{"compound": "Am₂O₂Cl", "space_group": "#164", "method": "r²SCAN", "μ0M [T]": 1.56, "spin polarization at EF [%]": 100}
{"compound": "Np₂CeTl₂S₆", "space_group": "#12", "method": "r2SCAN+rVV10", "μ0M [T]": 0.29}